Computed values

DFT-r2SCAN run on OsGaTl (space group I4mm) finished: volume of the unit cell (Z = 2) = 107.4 Å³, volume per atom = 17.89 Å³
r2SCAN+rVV10 run on SiBiPo3 (space group R-3) finished: cell volume V (hexagonal axes) = 1063 Å³, number of atoms in the cell = 30, volume per atom = 35.42 Å³
DFT (LDA) run on Ti2FeH2 (space group I4/mmm) finished: unit cell volume (10 atoms) = 89.21 Å³, volume per atom = 8.921 Å³
SCAN run on Ca2PdAgP2 (space group P-6m2) finished: volume of the conventional unit cell (6 atoms) = 121.3 Å³